{"compound": "CsVIO6", "space_group": "P312, #149", "method": "r²SCAN", "average electron effective mass [m₀]": 6.40}